Computed values

formula & space group & functional & result \\
\hline
Ba$_4$MgHf$_3$O$_{11}$ & Pmmm & DFT-r2SCAN & unit cell volume (19 atoms) 286.1 Å³; volume per atom 15.06 Å³ \\
Zr3Os4Zn & Im-3m & DFT-r2SCAN & cell volume V 264.3 Å³; number of formula units Z 2 \\
CuNiS2 & Pmn21 & DFT-r2SCAN & unit cell volume 121.4 Å³; number of formula units Z 2; volume per atom 15.17 Å³ \\
Rb$_2$FCl & P4/mmm & PBE+D3(BJ) & volume of the conventional unit cell (4 atoms) 124.6 Å³ \\